DFT results

Task: estimate the r2SCAN+rVV10 result for tetragonal Rb₂AgCuBr₄Cl₂ (I4/mmm).
Answer: formation energy -1.17 eV per atom

Task: estimate the r2SCAN+rVV10 with HSE06 band edges result for a S-on-Mo antisite defect (SMo) in trigonal MoSeS (molybdenum sulfoselenide) (P3̄m1) (defect formation energy minimized over growth conditions) (remark: further charges may be stable).
Answer: formation energy with Fermi level in mid gap 3.78 eV

Q: What does r2SCAN give for rhombohedral ZrSn(BO₃)₂ (R3̄)?
A: The nearest neighbours (B–O) is 1.38 Å, the nearest neighbours (Zr–O) is 2.10 Å and the nearest neighbours (Sn–O) is 2.55 Å.

Task: estimate the mBJ+SOC result for hexagonal KAt (potassium astatide) (P6₃/mmc).
Answer: calculated band gap 4.29 eV